First-principles data

With r²SCAN+rVV10 with HSE06 band edges, we obtain for I4/m Ga2Te5(101) on P-3m1 MgAl2C2(10-11) a valence band lineup (Ga2Te5 measured from MgAl2C2) of 0.60 eV and a conduction band lineup (Ga2Te5 measured from MgAl2C2) of -0.43 eV.
Measurements on NbF5 (C2/m) find a formation enthalpy of -1810 kJ/mol (298 K). With r²SCAN+rVV10, we obtain for NbF5 (space group Pmc2_1, No. 26) an enthalpy of formation of -3.33 eV per atom.
Calculations on CsCu2MoBr8 (space group C2/m, No. 12) with r²SCAN+U+rVV10 yield a Br 4p electron count per atom (filled states) of 5.4 and a centre of gravity of the occupied Br 4p states with respect to the Fermi energy of -2.34 eV.
With r²SCAN+rVV10, we obtain for CsNaS (space group P4/nmm, No. 129) a theoretical bandgap of 2.97 eV.